Computed values

1. GeBr₂ (R3̄m), gap: G0W0, wavelength: 248, period: 100, width: 30, height: 150: Meep, on r²SCAN+D4 with the gap of G0W0@r²SCAN WGP extinction ratio at 248 nm 31.7 dB, wire-grid polarizer transmittance at 248 nm 23 %